YTiGa (#129) was studied in DFT (r2SCAN), where its plasma frequency ωp equals 2.85 eV, its square root of the mean-square Fermi velocity equals 3.32 ×10⁵ m/s, its λ × ρ0 equals 21.8 ×10⁻¹⁶ Ω m², its smallest principal plasma frequency equals 1.89 eV, its largest principal plasma frequency equals 3.23 eV and its resistivity–mean free path product along the best axis equals 17.4 ×10⁻¹⁶ Ω m².

Within DFT (r2SCAN), Sc3Cu2Ga4 (#12) is found to have a plasma frequency ωp of 3.62 eV, a square root of the mean-square Fermi velocity of 4.32 ×10⁵ m/s, a λ × ρ0 of 17.5 ×10⁻¹⁶ Ω m², a smallest principal plasma frequency of 3.12 eV, a largest principal plasma frequency of 4.24 eV and a resistivity–mean free path product along the best axis of 13.1 ×10⁻¹⁶ Ω m².

Within DFT (r2SCAN), NdIr2Si2 (#139) is found to have a plasma frequency ωp of 4.41 eV, a square root of the mean-square Fermi velocity of 5.45 ×10⁵ m/s, a λ × ρ0 of 16.4 ×10⁻¹⁶ Ω m², a smallest principal plasma frequency of 3.76 eV, a largest principal plasma frequency of 5.50 eV and a resistivity–mean free path product along the best axis of 11.7 ×10⁻¹⁶ Ω m².

Within DFT (r2SCAN), LaRu2SbN (#63) is found to have a plasma frequency ωp of 3.10 eV, a square root of the mean-square Fermi velocity of 4.48 ×10⁵ m/s, a λ × ρ0 of 24.3 ×10⁻¹⁶ Ω m², a smallest principal plasma frequency of 2.61 eV, a largest principal plasma frequency of 3.59 eV and a resistivity–mean free path product along the best axis of 19.1 ×10⁻¹⁶ Ω m².

Sn6As5 (#12) was studied in r2SCAN+rVV10, where its plasma frequency ωp equals 4.80 eV, its square root of the mean-square Fermi velocity equals 7.91 ×10⁵ m/s, its λ × ρ0 equals 18.6 ×10⁻¹⁶ Ω m², its smallest principal plasma frequency equals 4.16 eV, its largest principal plasma frequency equals 5.51 eV and its resistivity–mean free path product along the best axis equals 15.7 ×10⁻¹⁶ Ω m².

Within r2SCAN+rVV10, Sn4PSe3 (P2/c) is found to have a plasma frequency ωp of 4.21 eV, a square root of the mean-square Fermi velocity of 7.38 ×10⁵ m/s, a λ × ρ0 of 21.7 ×10⁻¹⁶ Ω m², a smallest principal plasma frequency of 4.03 eV, a largest principal plasma frequency of 4.35 eV and a resistivity–mean free path product along the best axis of 20.5 ×10⁻¹⁶ Ω m².

ScTiAl (P63/mmc) was studied in DFT (r2SCAN), where its plasma frequency ωp equals 2.16 eV, its square root of the mean-square Fermi velocity equals 2.82 ×10⁵ m/s, its λ × ρ0 equals 31.7 ×10⁻¹⁶ Ω m², its smallest principal plasma frequency equals 2.04 eV, its largest principal plasma frequency equals 2.36 eV and its resistivity–mean free path product along the best axis equals 25.7 ×10⁻¹⁶ Ω m².

Within DFT (r2SCAN), Sc5SbSe5 (#12) is found to have a plasma frequency ωp of 3.26 eV, a square root of the mean-square Fermi velocity of 4.98 ×10⁵ m/s, a λ × ρ0 of 24.1 ×10⁻¹⁶ Ω m², a smallest principal plasma frequency of 2.88 eV, a largest principal plasma frequency of 3.52 eV and a resistivity–mean free path product along the best axis of 21.2 ×10⁻¹⁶ Ω m².